C12H12N4S2 (space group P-1); r²SCAN+rVV10; shortest H–N bond length: 1.02 Å; shortest C–H bond length: 1.08 Å; shortest C–N bond length: 1.31 Å; shortest C–C bond length: 1.38 Å; shortest C–S bond length: 1.67 Å
marcasite-type OsAs2; r²SCAN; shortest Os–As bond length: 2.46 Å
CaEu2NbO6 (space group P21/c); r²SCAN; shortest Nb–O bond length: 1.99 Å; shortest Ca–O bond length: 2.29 Å; shortest Eu–O bond length: 2.35 Å
Na2PbCl6 (space group R-3); r²SCAN+rVV10; shortest Pb–Cl bond length: 2.55 Å; shortest Na–Cl bond length: 2.78 Å
SbS6IF6 (space group P2/c); r²SCAN+rVV10; shortest Sb–F bond length: 1.89 Å; shortest S–S bond length: 2.04 Å; shortest S–I bond length: 2.63 Å
Ba3NiSn2O9 (space group P-3m1); r²SCAN+U; shortest Ni–O bond length: 1.99 Å; shortest Sn–O bond length: 2.05 Å; shortest Ba–O bond length: 2.83 Å
MgAlO(PO4) (space group P21/c); r²SCAN; shortest P–O bond length: 1.53 Å; shortest Al–O bond length: 1.74 Å; shortest Mg–O bond length: 2.02 Å
Mg3InGa4 (space group Pmma); r²SCAN; shortest Mg–Ga bond length: 2.91 Å; shortest Ga–Ga bond length: 2.92 Å; shortest In–Ga bond length: 3.03 Å
Ba28Al11 (space group Imm2); r²SCAN; shortest Ba–Al bond length: 3.42 Å
Zr3Fe2Pd (space group P4/mmm); r²SCAN; shortest Zr–Fe bond length: 2.74 Å; shortest Zr–Pd bond length: 2.90 Å
Rb2TeOF4 (space group Cmcm); r²SCAN; shortest Te–O bond length: 1.79 Å; shortest Te–F bond length: 2.08 Å; shortest Rb–F bond length: 2.74 Å
Zr3Au4Al2 (space group C2/m); r²SCAN; shortest Au–Al bond length: 2.57 Å; shortest Zr–Au bond length: 2.97 Å; shortest Zr–Zr bond length: 2.98 Å